Simulation summary

ZrOHI (R-3m) was studied in r2SCAN+D3(BJ), where its volume of the conventional unit cell (hexagonal axes) equals 381.6 Å³ and its number of atoms in the cell equals 24.

Within hybrid DFT (HSE06), LaY2Ag6Al6 (Fmmm) is found to have a volume of the conventional unit cell (60 atoms) of 1241 Å³.

TaW2Ru (F-43m) was studied in DFT-PBEsol, where its volume of the conventional unit cell equals 248.9 Å³ and its number of atoms in the cell equals 16.

TmMgCu4 (F-43m) was studied in DFT (r2SCAN), where its volume of the conventional unit cell equals 359.8 Å³, its number of atoms in the cell equals 24 and its volume per atom equals 14.99 Å³.

Mg4PdAg2Au (R-3m) was studied in DFT (r2SCAN), where its volume of the conventional unit cell (hexagonal axes, Z = 3) equals 414.2 Å³.

Li4BaN2 (I41/amd) was studied in DFT (r2SCAN), where its volume of the conventional unit cell equals 415.4 Å³ and its number of formula units Z equals 4.

Within r2SCANh, Sr3CaO4 (Pm-3m) is found to have a volume of the conventional unit cell of 130.6 Å³, a number of formula units Z of 1 and a volume per atom of 16.33 Å³.

RaMgAsH (P3m1) was studied in PET-MAD-S 1.6 (machine-learned potential), where its volume of the conventional unit cell (Z = 1) equals 98.15 Å³.

Ni2AuIn (Fm-3m) was studied in DFT (r2SCAN), where its volume of the conventional unit cell (Z = 4) equals 230.1 Å³ and its volume per atom equals 14.38 Å³.

fcc elemental rhodium was studied in AM05, where its volume of the conventional unit cell (4 atoms) equals 53.81 Å³ and its volume per atom equals 13.45 Å³.

Within DFT-PBEsol, In3Te2S (P-3m1) is found to have a volume of the conventional unit cell (6 atoms) of 160.0 Å³.

NbMn2AlC2 (P63/mmc) was studied in DFT (r2SCAN), where its volume of the conventional unit cell (12 atoms) equals 137.5 Å³ and its volume per atom equals 11.46 Å³.

Cu8O2SeS (F-43m) was studied in DFT-PBEsol, where its volume of the conventional unit cell equals 783.4 Å³ and its number of atoms in the cell equals 48.

C3Sn (P-4m2) was studied in DFT (r2SCAN), where its volume of the conventional unit cell (Z = 1) equals 41.29 Å³.

Within DFT (r2SCAN), CuAu6Zn2 (P42/mnm) is found to have a volume of the conventional unit cell of 288.4 Å³ and a number of atoms in the cell of 18.

Within DFT-PBEsol, Ir2SnPb7 (Cm) is found to have a volume of the conventional unit cell of 507.4 Å³ and a number of formula units Z of 2.

Within r2SCAN+rVV10, ScGe2InSe5 (P3m1) is found to have a volume of the conventional unit cell of 221.2 Å³, a number of atoms in the cell of 9 and a volume per atom of 24.58 Å³.

Within DFT-PBE, Ti2CSn MAX phase is found to have a volume of the conventional unit cell (Z = 2) of 120.3 Å³ and a volume per atom of 15.03 Å³.

CdZn4SSe4 (Imm2) was studied in PET-MAD-S 1.6+D3(BJ) (machine-learned potential), where its volume of the conventional unit cell equals 455.7 Å³ and its number of formula units Z equals 2.

Within DFT-PBEsol, GaF3 (R-3c) is found to have a volume of the conventional unit cell (hexagonal axes) of 282.4 Å³, a number of formula units Z of 6 and a volume per atom of 11.77 Å³.

Within DFT (r2SCAN), TiTa7 (P4/mmm) is found to have a volume of the conventional unit cell (Z = 1) of 143.7 Å³ and a volume per atom of 17.96 Å³.

Within r2SCAN+rVV10, Tl4Y3BiSe8 (R-3m) is found to have a volume of the conventional unit cell (hexagonal axes, Z = 3) of 1385 Å³ and a volume per atom of 28.85 Å³.

chalcopyrite magnesium silicon arsenide was studied in MACE-MPA-0 (machine-learned potential), where its volume of the conventional unit cell equals 384.7 Å³, its number of formula units Z equals 4 and its volume per atom equals 24.04 Å³.

MgCr2O4 (Fd-3m) was studied in r2SCAN+U, where its volume of the conventional unit cell (Z = 8) equals 581.3 Å³.